Calculated properties

ilmenite MnCoO₃ by SevenNet-0 (machine-learned potential) → volume of the conventional unit cell (hexagonal axes, 30 atoms) 301.1 Å³, volume per atom 10.04 Å³
KAsIF3 [P-1] by r2SCAN → unit cell volume (Z = 2) 278.4 Å³, volume per atom 23.20 Å³
Ti₂CrGa₂ [P4/mbm] by PBEsol → unit cell volume (10 atoms) 150.3 Å³
Ca₂Ti₂SnSiO₁₀ [C2] by rigid-ion Morse (force field) → conventional cell volume 406.9 Å³, number of formula units Z 2
CsCu₂I₃ [Cmcm] by PBE+D3 → unit cell volume (24 atoms) 845.8 Å³, volume per atom 35.24 Å³
Ti₈O₁₃ [C2/m] by r2SCAN → unit cell volume (Z = 2) 454.4 Å³
AlInN₂ [P2/m] by PBEsol → unit-cell volume (12 atoms) 126.1 Å³
monoclinic yttrium oxyhydroxide by r2SCAN+rVV10 → unit-cell volume 87.36 Å³, number of atoms in the cell 8, volume per atom 10.92 Å³
LaCu₅F₈ [I4̄m2] by PBEsol (remark: doubtful: two programs disagree under PBEsol) → volume of the unit cell (28 atoms) 421.1 Å³, volume per atom 15.04 Å³
Ti₂WC₂Si [P6₃mc] by PBEsol → unit cell volume 139.7 Å³, number of atoms in the cell 12, volume per atom 11.64 Å³
FeV₂O₄ [Fd3̄m] by BLYP → volume of the conventional unit cell (56 atoms) 615.4 Å³
potassium hexafluoroyttrate [P2₁/c] by MS2 → volume of the conventional unit cell 372.4 Å³, number of formula units Z 2, volume per atom 18.62 Å³
lead monoxide [Pmn2₁] by LDA (remark: doubtful) → cell volume V 71.06 Å³, number of formula units Z 2
Ta₅Pt [Cmmm] by r2SCAN → conventional cell volume (Z = 2) 208.9 Å³
Dy₁₅SbO₂₄ [R3] by r2SCAN → unit cell volume (hexagonal axes) 1793 Å³, number of atoms in the cell 120, volume per atom 14.94 Å³
(C₁₀H₁₀N₂I)(PF₆) [C2/m] by r2SCAN+rVV10 → volume of the unit cell (Z = 2) 693.6 Å³
hexagonal HoGaO₃ [P6₃cm] by r2SCAN → cell volume V (Z = 6) 363.3 Å³, volume per atom 12.11 Å³
Ba₃CaBe₂N₄ [Amm2] by PET-OMAD-S (machine-learned potential) → unit cell volume 376.1 Å³, number of formula units Z 2
zircon-type hafnium orthosilicate by GAM → conventional cell volume 262.1 Å³, number of atoms in the cell 24, volume per atom 10.92 Å³
Na₂CuBP₂ [Ibam] by r2SCAN+rVV10 → unit-cell volume (Z = 4) 371.5 Å³
CoNi₃Si₈ [Pm3̄m] by GFN1-xTB (tight binding) → unit-cell volume 174.3 Å³, number of atoms in the cell 12
copper germanium telluride [Cm] by r2SCAN → cell volume 321.7 Å³, number of formula units Z 2, volume per atom 26.81 Å³
SrLiBi [I4₁md] by r2SCAN → unit cell volume (Z = 4) 366.2 Å³
AgPd₅InSb [I4mm] by HSE06 → volume of the conventional unit cell (16 atoms) 266.8 Å³